Computed values

Formula	Space group	Theory	Result
MgBeGeSe4	I-4	r2SCAN with spin-orbit coupling	r2SCAN Rashba coefficient αR at the CBM 0.04 eV Å; ΔE_valley (VBM, r2SCAN) 0.000 meV
Ga₂SnGe₂Te₃	R3m, rhombohedral	r2SCAN with spin-orbit coupling	r2SCAN Rashba coefficient αR at the CBM 0.20 eV Å; single-axis share of the spin texture at the conduction band minimum in r²SCAN 50 %; overall single-axis fraction of the CBM spin texture (r2SCAN) 50 %; ΔE_valley (VBM, r2SCAN) 0.000 meV
Cs₂Pb₂Si₄O₁₁	C2, monoclinic	r2SCAN with spin-orbit coupling	r2SCAN Rashba coefficient αR at the CBM 0.03 eV Å; ΔE_valley (VBM, r2SCAN) 0.000 meV
PbInSeI	P63mc	r2SCAN with spin-orbit coupling	r2SCAN Rashba coefficient αR at the CBM 0.56 eV Å; single-axis share of the spin texture at the conduction band minimum in r²SCAN 74 %; overall single-axis fraction of the CBM spin texture (r2SCAN) 50 %; ΔE_valley (VBM, r2SCAN) 0.000 meV
Hf₂Ge₂Te₅Se	Cm, monoclinic	r2SCAN with spin-orbit coupling	r2SCAN Rashba coefficient αR at the CBM 0.07 eV Å; single-axis share of the spin texture at the conduction band minimum in r²SCAN 89 %; overall single-axis fraction of the CBM spin texture (r2SCAN) 89 %; ΔE_valley (VBM, r2SCAN) 0.000 meV
CuSbTe₂	P6₃mc, hexagonal	r2SCAN with spin-orbit coupling	r2SCAN Rashba coefficient αR at the CBM 2.35 eV Å; single-axis share of the spin texture at the conduction band minimum in r²SCAN 50 %; overall single-axis fraction of the CBM spin texture (r2SCAN) 50 %; ΔE_valley (VBM, r2SCAN) 0.000 meV